Task: estimate the r²SCAN result for Ba2Au4ZnGaIn2 (space group C222).
Answer: cell volume V 495.0 Å³, number of atoms in the cell 20 and volume per atom 24.75 Å³

Q: What does r²SCAN+rVV10 give for C₁₄H₁₄O₂S (space group Pc)?
A: The unit cell volume (Z = 2) is 564.8 Å³.

Task: estimate the r²SCAN+rVV10 result for CoRhSi₂ (space group P2₁).
Answer: unit cell volume (8 atoms) 93.68 Å³

Task: estimate the r²SCAN result for Sc₃Cu₂Ag₃ (space group P-62m).
Answer: volume of the unit cell 143.8 Å³ and number of atoms in the cell 8

Q: What does r²SCAN+rVV10 give for RbNa₂Ge₂Br₇ (space group Imm2)?
A: The volume of the unit cell is 722.9 Å³, the number of atoms in the cell is 24 and the volume per atom is 30.12 Å³.

Q: What does PBEsol give for InGaAl₂P₃As (space group Pm)?
A: The unit cell volume is 354.2 Å³ and the number of atoms in the cell is 16.

Q: What does r²SCAN give for Cs2PdBr4 (space group P4/mmm)?
A: The volume of the conventional unit cell (Z = 1) is 300.6 Å³.

Q: What does rMS-RPBEl give for MgNiIn (space group I4mm)?
A: The unit cell volume (Z = 2) is 101.9 Å³.

Q: What does r²SCAN give for Sm₂Zn₁₇ (space group P6₃/mmc)?
A: The cell volume V (38 atoms) is 595.5 Å³.

Q: What does PBEsol give for Hf4Ag3PdCu4 (space group Pmm2)?
A: The cell volume is 193.8 Å³ and the number of formula units Z is 1.

Q: What does SevenNet-l3i5 (machine-learned potential) give for Na₃AsS₄ (space group P-43m)?
A: The volume of the unit cell (Z = 1) is 334.8 Å³ and the volume per atom is 41.84 Å³.

Task: estimate the PBEsol result for PbTe (space group P6₃/mmc).
Answer: unit cell volume (Z = 2) 166.0 Å³

Q: What does PBE give for MgMn₃Co₃P₄ (space group P-6m2)?
A: The unit cell volume is 130.3 Å³ and the number of atoms in the cell is 11.

Q: What does PBEsol give for Au3VSe4 (space group P-43m)?
A: The volume of the unit cell is 210.1 Å³ and the number of atoms in the cell is 8.

Q: What does MACE-MPA-0 (machine-learned potential) give for RbScNiN₂ (space group P-4m2)?
A: The cell volume V (5 atoms) is 94.60 Å³.

Q: What does r²SCAN+rVV10 give for LiPF (space group P-3m1)?
A: The unit-cell volume is 82.98 Å³ and the number of formula units Z is 2.

Q: What does BLYP give for BiAl₃O₆ (space group R3)?
A: The conventional cell volume (hexagonal axes) is 318.3 Å³ and the number of atoms in the cell is 30.

Task: estimate the r²SCAN+U+rVV10 result for Cr(NH₃)₄(OH)Cl₂·2H₂O (space group P-1).
Answer: unit cell volume 466.0 Å³, number of atoms in the cell 54 and volume per atom 8.630 Å³

Q: What does r²SCAN give for CsCl-type RbBr (space group Pm-3m)?
A: The unit cell volume (Z = 1) is 70.34 Å³.

Q: What does PBEsol give for V₅Se₄ (space group I4/m)?
A: The conventional cell volume (Z = 2) is 276.5 Å³.

Task: estimate the PBEsol result for MgLa₂Cu₃Al₄ (space group P-4m2).
Answer: cell volume 193.9 Å³ and number of atoms in the cell 10

Task: estimate the HSE06+D3 result for PtSnS₄ (space group P2/m).
Answer: cell volume 117.3 Å³ and number of formula units Z 1

Q: What does r²SCAN give for Ba₂ZnO₃ (space group Cmcm)?
A: The cell volume (Z = 4) is 435.4 Å³.

Q: What does SevenNet-l3i5 (machine-learned potential) give for Ga₂In₂As₂PSb (space group P2)?
A: The volume of the unit cell is 217.9 Å³, the number of formula units Z is 1 and the volume per atom is 27.24 Å³.

Q: What does MACE-MPA-0 (machine-learned potential) give for InGa₂BSb₄ (space group R3m)?
A: The unit cell volume (hexagonal axes, 24 atoms) is 679.3 Å³.

Q: What does SevenNet-0+D3(BJ) (machine-learned potential) give for BiSbTe₃ (space group R3m)?
A: The unit cell volume (hexagonal axes, Z = 3) is 486.6 Å³.

Q: What does HSE06 give for Rb₂ZnSnTe₄ (space group I-4)?
A: The unit-cell volume is 646.9 Å³ and the number of atoms in the cell is 16.

Task: estimate the r²SCAN result for YTa₂B₂ (space group Cmmm).
Answer: volume of the conventional unit cell (10 atoms) 150.0 Å³ and volume per atom 15.00 Å³

Q: What does r²SCAN give for Fe13Si3 (space group Pm-3m)?
A: The unit cell volume (16 atoms) is 181.4 Å³ and the volume per atom is 11.34 Å³.

Task: estimate the r²SCAN result for FePt₇O₁₆ (space group P-1).
Answer: unit cell volume 257.0 Å³, number of atoms in the cell 24 and volume per atom 10.71 Å³

Task: estimate the BEEF-vdW result for VWZn (space group P3m1).
Answer: unit cell volume 44.19 Å³, number of formula units Z 1 and volume per atom 14.73 Å³

Task: estimate the LDA result for In2TeSe (space group P63mc).
Answer: volume of the conventional unit cell 244.3 Å³ and number of formula units Z 2